First-principles data

Mo2Si2C [#194] by DFT-r2SCAN → unit cell volume (Z = 2) 139.3 Å³, volume per atom 13.93 Å³